Simulation summary

When MgMnTe2 in P-4m2 (temperature: 300) is calculated with HSE06, the four-phonon scattering fraction for heat-carrying phonons at 300 K (BTE, HSE06) is 25.0 % and the Λ50 at 300 K (phonon BTE, HSE06) is 265.7 nm.